First-principles data

A vanadium vacancy (Vac_V) in tetragonal zircon BiVO4 [No. 141] was studied in r²SCAN with HSE06 band edges, where its no. of unpaired e⁻ (charge +3) equals 0.00, its no. of unpaired e⁻ (charge +2) equals 1, its no. of unpaired e⁻ (charge +1) equals 0.00 and its no. of unpaired e⁻ (charge -5) equals 0.00.
C5H13N3O5 [No. 4] was studied in r²SCAN+rVV10, where its effective mass of electrons along the crystallographic a axis equals 4.0 mₑ and its electron effective mass me* along the b direction equals 9.7 mₑ.
Within r²SCAN+rVV10, Eu3PbN [Pm-3m] is found to have a ⟨q_Bader⟩(Eu) of 1.30 e, a ⟨q_Bader⟩(Pb) of -2.07 e and a ⟨q_Bader⟩(N) of -1.83 e.
Bi3O4F [No. 5] was studied in r²SCAN shifted to the HSE06 gap, where its long-wavelength refractive index equals 2.17, its high-frequency dielectric constant ε∞ equals 4.71, its n at 589 nm equals 2.25, its double refraction at long wavelengths equals 0.073, its birefringence at a wavelength of 589 nm equals 0.085 and its Abbe number Vd equals 19.
Within r²SCAN + SOC, conduction electrons in Ti2TlC [No. 194] (remark: The undoped crystal's own electrons and holes change the coefficient by 10 μV/K or more up to 10²¹ per cm³ at 300 K, up to 10²¹ at 600 K and up to 10²¹ at 900 K, and the second set's often at heavier doping and lower temperature too. Those values, of which some even have their sign reversed, hang on the overlap, and on giving electrons and holes the same relaxation time. r2SCAN can close a real gap. HSE06 gives these bands no gap) is found to have an absolute Seebeck coefficient S(T = 300 K) at doping level N = 1e+18 cm⁻³ of 10 uV/K, an absolute Seebeck coefficient S(T = 300 K) at doping level N = 1e+19 cm⁻³ of 10 uV/K, an absolute Seebeck coefficient S(T = 300 K) at doping level N = 1e+20 cm⁻³ of 10 uV/K and an absolute Seebeck coefficient S(T = 300 K) at doping level N = 1e+21 cm⁻³ of 9 uV/K.
C9H14O5 [No. 4] was studied in r²SCAN+rVV10, where its computed band gap Eg equals 4.8 eV.
Within r²SCAN + SOC, hole-type charge carriers in tetragonal SrZrO3 is found to have an absolute Seebeck coefficient S(T = 900 K) at doping level N = 1e+18 cm⁻³ of 898 uV/K, an absolute Seebeck coefficient S(T = 900 K) at doping level N = 1e+19 cm⁻³ of 699 uV/K, an absolute Seebeck coefficient S(T = 900 K) at doping level N = 1e+20 cm⁻³ of 501 uV/K and an absolute Seebeck coefficient S(T = 900 K) at doping level N = 1e+21 cm⁻³ of 305 uV/K.
Within r²SCAN, YNiZn [No. 62] is found to have a volume per atom of 18 Å3/atom.
A neutral Mo vacancy in Zr9Mo4O3 [P63/mmc] (site 2a at 0 0 0, Mo-rich) was studied in r²SCAN, where its E_f (unrelaxed) equals 3.35 eV and its total magnetic moment change ΔM equals 0.0 μB.
Within r²SCAN, SrCuF4 [No. 140] is found to have an occupation n_3d per Cu atom of 9.1, an occupied Cu 3d band center relative to the valence band maximum of -1.30 eV, an occupation n_2p per F atom of 5.7 and an occupied F 2p band center relative to the valence band maximum of -3.04 eV.
TiTaMo [Cm] was studied in r²SCAN, where its bulk elastic modulus equals 176 GPa.
Within r²SCAN+rVV10 and r²SCAN, Hg2CdS3 [No. 9] is found to have a Fröhlich coupling constant α for electrons of 0.299, a stabilisation energy of the electron polaron of 7.6 meV, a m*_pol (electron) of 0.048 mₑ, a hole polaron coupling constant (Froehlich alpha) of 1.07, an Eb (hole polaron) of 28 meV and a polaronic hole mass of 0.93 mₑ.